First-principles data

Calculations on SbB₃O₆ in C2, No. 5 with r2SCAN with independent particles and HSE06's gap, at 589 nm yield an optical birefringence at λ = 589 nm (provided ħω is below the direct bandgap) of 0.166 and a refractive index at 589 nm (for photon energies below the direct gap) of 1.81.
Calculations on Sr₅Hg₇Ti₁₂O₃₆ in P1̄, No. 2 with r2SCAN with independent particles and HSE06's gap, at 589 nm yield an optical birefringence at λ = 589 nm (provided ħω is below the direct bandgap) of 0.054 and a refractive index at 589 nm (for photon energies below the direct gap) of 2.56.
Calculations on Rb₂ZnO₂ in I4/mmm, No. 139 with r2SCAN+rVV10 with independent particles and HSE06's gap, at 589 nm yield an optical birefringence at λ = 589 nm (provided ħω is below the direct bandgap) of 0.204 and a refractive index at 589 nm (for photon energies below the direct gap) of 1.74.
With r2SCAN with independent particles and HSE06's gap, at 589 nm, we obtain for TiGeO3 in R-3 an optical birefringence at λ = 589 nm (provided ħω is below the direct bandgap) of 0.217 and a refractive index at 589 nm (for photon energies below the direct gap) of 2.42.
With r2SCAN+rVV10 with independent particles and HSE06's gap, at 589 nm, we obtain for Sc₂MoO₆ in P312, No. 149 an optical birefringence at λ = 589 nm (provided ħω is below the direct bandgap) of 0.069 and a refractive index at 589 nm (for photon energies below the direct gap) of 2.47.
With r2SCAN with independent particles and HSE06's gap, at 589 nm, we obtain for AgNbMoO6 in Cm an optical birefringence at λ = 589 nm (provided ħω is below the direct bandgap) of 0.417 and a refractive index at 589 nm (for photon energies below the direct gap) of 2.48.
With r2SCAN with independent particles and HSE06's gap, at 589 nm, we obtain for Ca₂P₂S₆ in P2₁/c, No. 14 an optical birefringence at λ = 589 nm (provided ħω is below the direct bandgap) of 0.070 and a refractive index at 589 nm (for photon energies below the direct gap) of 2.36.
With r2SCAN with independent particles and HSE06's gap, at 589 nm, we obtain for cadmium titanium oxide (CdTiO₃) in Pnma, No. 62 an optical birefringence at λ = 589 nm (provided ħω is below the direct bandgap) of 0.021 and a refractive index at 589 nm (for photon energies below the direct gap) of 2.47.
Calculations on CsBrCl₄ in P1̄, No. 2 with r2SCAN+rVV10 with independent particles and HSE06's gap, at 589 nm yield an optical birefringence at λ = 589 nm (provided ħω is below the direct bandgap) of 0.676 and a refractive index at 589 nm (for photon energies below the direct gap) of 2.06.
Calculations on Rb₂Ni₃S₄ in Fmmm, No. 69 with r2SCAN+rVV10 with independent particles and HSE06's gap, at 589 nm yield an optical birefringence at λ = 589 nm (provided ħω is below the direct bandgap) of 0.134 and a refractive index at 589 nm (for photon energies below the direct gap) of 2.64.
Calculations on niobia (Nb₂O₅) in P2/m, No. 10 with r2SCAN with independent particles and HSE06's gap, at 589 nm yield an optical birefringence at λ = 589 nm (provided ħω is below the direct bandgap) of 0.410 and a refractive index at 589 nm (for photon energies below the direct gap) of 2.46.
With r2SCAN with independent particles and HSE06's gap, at 589 nm, we obtain for Sr₃WN₄ in P4̄2₁c, No. 114 an optical birefringence at λ = 589 nm (provided ħω is below the direct bandgap) of 0.058 and a refractive index at 589 nm (for photon energies below the direct gap) of 2.43.